r²SCAN+D3(BJ)-ATM gives Mg2Hf2SbAs in Cmcm a volume of the unit cell of 510.4 Å³ and a number of atoms in the cell of 24.
HSE06 gives NaCuZrS3 in Cmcm, No. 63 a volume of the unit cell of 472.8 Å³, a number of atoms in the cell of 24 and a volume per atom of 19.70 Å³.
r2SCAN gives NaCa2Ru2Si2 in I4/mmm, No. 139 a volume of the unit cell of 325.8 Å³ and a number of atoms in the cell of 14.
r2SCAN gives Ag2CdSiSeS3 in Cm, No. 8 a volume of the unit cell (16 atoms) of 368.2 Å³.
r2SCAN predicts that NiRh4Si2 in R-3m has a volume of the unit cell (hexagonal axes, 21 atoms) of 279.9 Å³ and a volume per atom of 13.33 Å³.
r2SCAN gives cesium metatitanate in Cmcm, No. 63 a volume of the unit cell of 561.8 Å³ and a number of formula units Z of 4.
r2SCAN gives PbMgSn3Se2Te3 in Amm2, No. 38 a volume of the unit cell (Z = 4) of 1199 Å³ and a volume per atom of 29.99 Å³.
rVV10 gives ZrSSe in P3m1, No. 156 a volume of the unit cell of 73.66 Å³ and a number of atoms in the cell of 3.
HSE06+D3 predicts that gallium(II) sulfide in R-3m, No. 166 has a volume of the unit cell (hexagonal axes) of 264.8 Å³ and a number of atoms in the cell of 12.
HSE06 gives enargite Cu3AsS4 a volume of the unit cell of 295.4 Å³ and a number of formula units Z of 2.
r²SCAN+rVV10 gives Ti2TaFe6AlSi2 in Immm, No. 71 a volume of the unit cell (24 atoms) of 279.6 Å³.
PBEsol predicts that K2Li2TiTe4 in C222 has a volume of the unit cell of 570.3 Å³ and a number of atoms in the cell of 18.